DFT results

La2Mn4Sn4Y (Immm, no. 71)
functional: SevenNet-0 (machine-learned potential)
remark: not the ground state
cell volume V: 519.7 Å³
number of atoms in the cell: 22
volume per atom: 23.62 Å³

Cu4Sn2S2TeSe3 (P1)
functional: HSE06
unit cell volume: 280.1 Å³
number of atoms in the cell: 12

orthorhombic KPt<sub>3</sub>O<sub>6</sub> (Cmmm, No. 65)
functional: r²SCAN
cell volume V: 243.2 Å³
number of formula units Z: 2

Ti3MoCu2 (P4/mmm)
functional: PBEsol
unit cell volume (Z = 1): 86.80 Å³
volume per atom: 14.47 Å³

tetragonal Ba<sub>2</sub>Mn<sub>2</sub>BeAs<sub>2</sub>Te<sub>2</sub> (P-4m2, No. 115)
functional: r2SCAN+rVV10
unit cell volume (Z = 1): 232.7 Å³

Bi2Ga2Te3S3 (Pm)
functional: HSE06+D3
conventional cell volume: 268.9 Å³
number of formula units Z: 1

orthorhombic boron phosphide (Fmm2, No. 42)
functional: rVV10
unit cell volume (Z = 4): 135.9 Å³

rhombohedral Ca<sub>2</sub>MnMoO<sub>6</sub> (R-3m, No. 166)
functional: PBE+U
unit cell volume (hexagonal axes): 391.5 Å³
number of atoms in the cell: 30
volume per atom: 13.05 Å³

orthorhombic SrCuVO<sub>4</sub>(OH) (P2<sub>1</sub>2<sub>1</sub>2<sub>1</sub>, No. 19)
functional: r²SCAN
unit cell volume (36 atoms): 428.4 Å³
volume per atom: 11.90 Å³

cubic strontium germanate (Pm-3m, No. 221)
functional: rev-vdW-DF2
unit cell volume: 56.15 Å³
number of formula units Z: 1
volume per atom: 11.23 Å³

orthorhombic TiHfSiGe (Cmm2, No. 35)
functional: PBEsol
cell volume V: 130.0 Å³
number of atoms in the cell: 8

HfTaNbC3 (I4mm)
functional: LDA
unit cell volume: 134.9 Å³
number of atoms in the cell: 12

orthorhombic HfONH (Pnma, No. 62)
functional: r²SCAN
unit cell volume (16 atoms): 147.8 Å³
volume per atom: 9.240 Å³

AgBr2Mn (R3m, no. 160)
functional: PBE
cell volume V (hexagonal axes): 303.5 Å³
number of formula units Z: 3

hexagonal gallium phosphide (P6<sub>3</sub>/mmc, No. 194)
functional: rVV10
unit cell volume: 101.7 Å³
number of formula units Z: 2

UCd (P4/mmm)
functional: HSE06
remark: doubtful: it relaxed to a cell whose proportions differ from the given one's by over 8%
conventional cell volume: 46.30 Å³
number of formula units Z: 1